Calculations on LaPtSbO6 (space group P-31c) with HSE06 yield a conventional cell volume of 249.2 Å³ and a number of formula units Z of 2.
With LDA, we obtain for Pb2CdS2Se (space group P-3m1) a unit cell volume (Z = 1) of 141.5 Å³.